First-principles data

AlCuMo (space group P4/nmm) by r²SCAN -> volume of the conventional unit cell 84.15 Å³, number of atoms in the cell 6
CaSr₂Ba₂O₅ (space group Cm) by HSEsol+SOC -> cell volume 351.1 Å³, number of atoms in the cell 20
BiTlAu₂Cl₆ (space group R3̄) by r²SCAN (remark: doubtful: it relaxed to a cell whose proportions differ from the given one's by over 8%) -> unit cell volume (hexagonal axes, Z = 3) 919.5 Å³
AuCs₂H (space group R3̄m) by WC -> volume of the conventional unit cell (hexagonal axes, Z = 3) 434.0 Å³
Ge2Si7C (space group R3m) by PET-OMat-S (machine-learned potential) -> volume of the unit cell (hexagonal axes) 567.1 Å³, number of atoms in the cell 30
Y2Se3 (space group P-3m1) by GGA-PBEsol -> cell volume V (Z = 1) 129.0 Å³
Al₅InP₃Sb₃ (space group P3m1) by r²SCAN -> unit-cell volume (Z = 1) 306.8 Å³
AgTl₃I₄ (space group I4̄3m) by r2SCAN+rVV10 -> unit-cell volume (Z = 2) 567.4 Å³